{"formula": "Pt3In4", "sg": "R-3m", "xc": "PBEsol", "unit cell volume (hexagonal axes, 21 atoms) [Å³]": 403.1}
{"formula": "TiSiO4", "sg": "I-4", "xc": "rigid-ion Morse (force field)", "unit cell volume (Z = 2) [Å³]": 240.2}
{"formula": "Ga4Se3Te3", "sg": "Cm", "xc": "r2SCAN+D3(BJ)", "conventional cell volume (20 atoms) [Å³]": 545.7}
{"formula": "calcium thioaluminate", "sg": "I422", "xc": "PBEsol", "cell volume V (Z = 2) [Å³]": 296.5, "volume per atom [Å³]": 21.18}
{"formula": "PdGa2", "sg": "Fm-3m", "xc": "LDA", "unit cell volume (12 atoms) [Å³]": 199.1}
{"formula": "V4AlSe8", "sg": "F-43m", "xc": "SevenNet-0 (machine-learned potential)", "cell volume [Å³]": 1087, "number of formula units Z": 4}
{"formula": "PdB", "sg": "I4/mmm", "xc": "SevenNet-l3i5 (machine-learned potential)", "cell volume [Å³]": 105.7, "number of formula units Z": 4, "volume per atom [Å³]": 13.22}
{"formula": "Ba2InGa3O8", "sg": "R-3m", "xc": "MACE-MPA-0 (machine-learned potential)", "unit cell volume (hexagonal axes) [Å³]": 621.8, "number of atoms in the cell": 42, "volume per atom [Å³]": 14.81}
{"formula": "LaNiRh", "sg": "Imma", "xc": "r2SCAN", "unit-cell volume (Z = 4) [Å³]": 208.8}
{"formula": "cubic trihafnium tetranitride", "xc": "optB86b-vdW", "cell volume V [Å³]": 298.8, "number of formula units Z": 4}
{"formula": "LaRhIn", "sg": "C2/m", "xc": "r2SCAN", "cell volume V [Å³]": 288.8, "number of formula units Z": 4, "volume per atom [Å³]": 24.07}
{"formula": "wurtz-stannite Ag2ZnSiS4", "xc": "PET-OMat-S+D3(BJ) (machine-learned potential)", "unit cell volume [Å³]": 326.0, "number of formula units Z": 2, "volume per atom [Å³]": 20.37}
{"formula": "In2GeS5", "sg": "P1", "xc": "PET-MAD-S 1.6 (machine-learned potential)", "volume of the conventional unit cell (8 atoms) [Å³]": 226.0}
{"formula": "PrPdSn", "sg": "Pnma", "xc": "r2SCAN", "volume of the unit cell [Å³]": 287.2, "number of formula units Z": 4}
{"formula": "VMnCAs", "sg": "P-3m1", "xc": "r2SCAN", "cell volume (Z = 2) [Å³]": 94.72}
{"formula": "HfTaCN", "sg": "P3m1", "xc": "r2SCAN", "unit-cell volume [Å³]": 45.52, "number of formula units Z": 1, "volume per atom [Å³]": 11.38}
{"formula": "Na4MoSe5", "sg": "P1", "xc": "r2SCAN", "cell volume V (Z = 7) [Å³]": 1833}
{"formula": "LiPaO3", "sg": "R-3c", "xc": "r2SCAN", "conventional cell volume (hexagonal axes, Z = 6) [Å³]": 396.6}
{"formula": "YLiSTe", "sg": "R-3m", "xc": "r2SCAN+D3(BJ)", "unit cell volume (hexagonal axes, 24 atoms) [Å³]": 590.4}
{"formula": "HfZrTiN3", "sg": "Imm2", "xc": "rev-vdW-DF2", "conventional cell volume (Z = 2) [Å³]": 133.9}
{"formula": "CdHg4SeTe4", "sg": "Imm2", "xc": "LDA", "volume of the unit cell (20 atoms) [Å³]": 646.2}
{"formula": "Mg4Nb2O9", "sg": "P-3c1", "xc": "LDA", "unit cell volume (Z = 2) [Å³]": 312.3}
{"formula": "Li3HgBi2", "sg": "P4/mmm", "xc": "r2SCAN+rVV10", "volume of the unit cell [Å³]": 128.3, "number of atoms in the cell": 6}
{"formula": "Pb3ZrTi2O9", "sg": "Pm", "xc": "PBEsol", "unit-cell volume (15 atoms) [Å³]": 197.6}